Computed values

tetragonal Cd2GeTe4 (I-4) by r²SCAN+rVV10 -> density of states effective mass for electrons 0.18 m_0, conduction band effective density of states N_c at 300 K 1.9e+18 cm⁻³, spacing of the two lowest CBs 1.20 eV, hole effective mass m_h* 0.47 m_0, m_dh* 1.2 m_0, 300 K effective density of valence-band states N_V 3.2e+19 cm⁻³
monoclinic intermetallic Ta10AgAu (C2/m) by HSE06 -> calculated E_g 0.00 eV
hexagonal intermetallic ScCoBi7 (P6_3/mmc) by r²SCAN+rVV10 (remark: the magnetic order is undecided) -> highest magnetic moment on any atom 0.54 μ_B, volume magnetization μ_0M 0.00 T, absolute value of the spin polarization at E_F 0.00 %, ferromagnetic stabilization energy relative to the lowest competing magnetic order -2 meV per magnetic atom
rhombohedral potassium praseodymium sulfide (KPrS2) (R-3m), (0001) facet, outermost layer half a layer of K, subsurface S by r²SCAN+rVV10 -> displacement of surface potassium atoms away from the middle of the slab -0.32 Å